Calculations on double perovskite Ba₂ZnMoO₆ with HSE yield a volume of the unit cell of 531.2 Å³ and a number of atoms in the cell of 40.